DFT results

| formula | space group | theory | result |
|---|---|---|---|
| Ca₃Rh₄Ga₄ | I4̄3m, No. 217 | r2SCAN | unit cell volume (22 atoms) 437.6 Å³ |
| PtAg₄Cu₃ | Pmmm, No. 47 | SevenNet-0 (machine-learned potential) | unit cell volume (8 atoms) 123.7 Å³ |
| C54 TiSi2 | Fddd | r2SCAN | unit cell volume 335.0 Å³; number of atoms in the cell 24 |
| AgCuGa2TeSe3 | P1 | r2SCAN | unit cell volume 197.2 Å³; number of formula units Z 1 |
| MoCo₂Ni | P4/mmm, No. 123 | PET-OMat-S (machine-learned potential) | unit cell volume (4 atoms) 46.45 Å³ |
| Sr₃V₂O₈ (strontium orthovanadate) | C2/m, No. 12 | HSE06 | unit cell volume (26 atoms) 368.8 Å³ |
| TiSi₂O₆ | P3̄1m, No. 162 | HISS | unit cell volume 75.76 Å³; number of formula units Z 1 |
| Al₂Co₅Ni | I4/mmm, No. 139 | LDA | unit cell volume (Z = 2) 169.1 Å³ |
| Ca₂TiGeN₄ | I4̄, No. 82 | PBEsol | unit cell volume (Z = 2) 219.1 Å³; volume per atom 13.70 Å³ |
| AlSb (aluminum antimonide) | - | LDA | unit cell volume 227.0 Å³; number of atoms in the cell 8; volume per atom 28.38 Å³ |
| YPd₆Ga | P4/mmm, No. 123 | r2SCAN | unit cell volume (8 atoms) 127.6 Å³ |
| Pt₂Ag₂Zn | I4/mmm, No. 139 | HSE06 | unit cell volume (10 atoms) 157.0 Å³ |